crystal & space group & theory & remark & result \\
\hline
TaAl & P$\bar{6}$m2 & optB86b-vdW & - & unit-cell volume 34.12 Å³; number of atoms in the cell 2 \\
Hf$_2$N & P$\bar{3}$m1 & DFT-PBEsol & - & unit cell volume 45.64 Å³; number of formula units Z 1; volume per atom 15.21 Å³ \\
Hf$_5$Nb$_4$C$_6$ & C2/m & DFT (r2SCAN) & - & unit cell volume (30 atoms) 416.1 Å³ \\
Na$_2$UO$_4$ & Cmmm & r²SCAN+D3(BJ) & - & volume of the unit cell (14 atoms) 220.3 Å³ \\
Zn$_2$Rh$_3$O$_8$ & R$\bar{3}$m & DFT (r2SCAN) & - & volume of the conventional unit cell (hexagonal axes) 442.3 Å³; number of formula units Z 3 \\
Pd5PtCu2 & Pbam & DFT (r2SCAN) & - & volume of the unit cell (16 atoms) 226.7 Å³ \\
RaAuOF & P4/nmm & PET-MAD-S 1.6 (machine-learned potential) & doubtful: it relaxed to a cell whose proportions differ from the given one's by over 8% & cell volume V 145.6 Å³; number of atoms in the cell 8; volume per atom 18.20 Å³ \\
L21 Ni$_2$MnIn & - & LAK & - & cell volume V 233.8 Å³; number of formula units Z 4; volume per atom 14.61 Å³ \\
Ta$_6$Cr$_2$FeCo$_3$ & Immm & hybrid DFT (HSE06) & - & volume of the unit cell (Z = 2) 351.7 Å³ \\
InGa3N4 & P-43m & SevenNet-l3i5 (machine-learned potential) & - & unit cell volume 102.1 Å³; number of formula units Z 1; volume per atom 12.77 Å³ \\
AlNbMoO7 & P1 & r²SCAN+rVV10 & - & volume of the unit cell 856.0 Å³; number of formula units Z 8; volume per atom 10.70 Å³ \\
Hf2SiPTe2 & P-4m2, No. 115 & r²SCAN+rVV10 & - & cell volume V (6 atoms) 133.3 Å³ \\
Zr2GaP & R-3m & BLYP & - & unit-cell volume (hexagonal axes, 12 atoms) 245.6 Å³ \\
Ca$_3$Cu$_2$O$_4$Cl$_2$ & I4/mmm & rev-vdW-DF2 & - & volume of the unit cell 314.5 Å³; number of atoms in the cell 22 \\
Sr3CaTe4 & Cmmm & hybrid DFT (HSE06) & - & volume of the unit cell 580.0 Å³; number of formula units Z 2 \\
ZrNi$_2$P$_2$ & I4/mmm & optB86b-vdW & - & volume of the conventional unit cell 130.1 Å³; number of atoms in the cell 10 \\